First-principles data

At the r²SCAN+rVV10 level, Ti₂CuTe₄ (Fd3̄m) (remark: metallic, and in good metals electrons carry most of the heat) shows a bulk-to-shear modulus ratio of 2.65, a longitudinal wave velocity of 4.00 km/s, a sound velocity vT (shear mode) of 2.01 km/s, a mean sound speed of 2.25 km/s, a Debye temp. of 227 K and a κph,min of 0.51 W/m-K.
At the DFT-r2SCAN level, Fr3Hg2F7 (I4/mmm) shows an average Fr Bader charge of 0.93 e, an average Hg Bader charge of 1.29 e and an average F Bader charge of -0.77 e.
At the DFT-r2SCAN level, Sc2RuGaC (P4/mmm) shows a mean Sc Bader volume of 10.8 Å^3, a mean Ru Bader volume of 20.9 Å^3, a mean Ga Bader volume of 24.8 Å^3 and a mean C Bader volume of 11.8 Å^3.
At the DFT-HSE06 level, Cu on Ga's site next to Si on As's site in zinc-blende GaAs (F-43m) (remark: Cu_Ga–Si_As can rearrange into a lower defect) shows an Eb (> 0 is attractive) for (Cu_Ga–Si_As)[1-] formed from Cu_Ga[0] + Si_As[1-] of 0.44 eV, an Eb (> 0 is attractive) for (Cu_Ga–Si_As)[2-] formed from Cu_Ga[1-] + Si_As[1-] of -0.10 eV and an Eb (> 0 is attractive) for (Cu_Ga–Si_As)[3-] formed from Cu_Ga[2-] + Si_As[1-] of -0.95 eV.
At the r²SCAN+rVV10 level, Fr2Rh3S4 (Fmmm) shows a principal EFG component Vzz at the Fr site of -10.4 ×10²¹ V/m², a (Vxx − Vyy)/Vzz at the Fr site of 0.07, a principal EFG component Vzz at the S site of -4.66 ×10²¹ V/m², a (Vxx − Vyy)/Vzz at the S site of 0.05, a modulus of the sulfur nuclear quadrupole coupling e²Qq/h of 7.82 MHz and a highest pure quadrupole resonance frequency of sulfur of 3.91 MHz.
At the DFT-r2SCAN level, Bi₂Dy₂Nd₂O₈BrCl (P4mm) shows a ρ_calc of 7.49 g cm⁻³ and a signed distance to the hull of all other phases (positive above) of 42 meV atom⁻¹.
According to DFT-r2SCAN, the (101) surface of Ba4Zr3TiO12 (P4/mmm) (ending in half a plane of BaO over ZrO2 and BaO and, on the other side, ending in half a plane of BaO over ZrO2, BaO and TiO2) has a γ_avg of 1.19 J m⁻² and a mean surface stress (fxx + fyy)/2 (tension positive) of 0.7 N/m.
At the DFT-r2SCAN level, elpasolite ScNaK₂F₆ (Fm3̄m) shows an electron DOS effective mass of 26 m_e, an effective DOS Nc (T = 300 K) of 3.4e+21 cm⁻³, an E_CB2 − E_CB1 of 0.00 eV, an effective mass (holes) of 5.1 m_e, a valence band DOS mass of 17 m_e and an effective density of states in the valence band at room temperature of 1.8e+21 cm⁻³.
According to DFT-PBEsol, BaSb (P6̄2m) has a compression modulus of 31 GPa.
At the DFT-r2SCAN level, NbPdSi (Pnma) shows an absorption cross section per particle volume (C_abs/V) for a small sphere immersed in water, 400 to 700 nm of 13 μm²/μm³ and an absorption cross section per particle volume (C_abs/V) for a small sphere immersed in water, 700 to 1350 nm of 4.2 μm²/μm³.
At the DFT-r2SCAN level, a-Ga₀.₅Mg₀.₅O₀.₉₁N₀.₂₃ on 4H-SiC (remark: a learned potential made the glass) shows an insulator mass density ρ of 4.119 g cm⁻³ and an insulator's high-frequency relative permittivity ε∞ of 3.575.
At the DFT-r2SCAN level, SrCaO2 (P-3m1) (no spin) shows a volume per atom of 15.4 Å³ per atom.
Experimentally, GeO2 (rutile, P42/mnm) has a band gap of 4.68 eV. According to r²SCAN + SOC, monoclinic GeO2 (P21/c) has an Eg (r2SCAN+SOC) of 2.86 eV.
At the DFT-r2SCAN level, Au₅Pt₂Pd₅ (C2/m) shows an average imaginary part of the interband relative permittivity (800–2500 nm) of 41.
At the r²SCAN+U level, MoAgLiCl₆ (P3̄1c) shows an electron DOS effective mass of 1.8 m_e, an effective DOS Nc (T = 300 K) of 6e+19 cm⁻³, a spacing of the two lowest conduction bands in the spin channel of the CBM of 0.00 eV, an energy offset to the CBM of the other spin channel of 1.34 eV, an effective mass (holes) of 2.1 m_e and a valence band DOS mass of 3.0 m_e.
According to DFT-r2SCAN, BiZn₂Ca₅ (I4/mcm) has an electronic density of states N(EF) with SO coupling of 0.67 per eV per atom.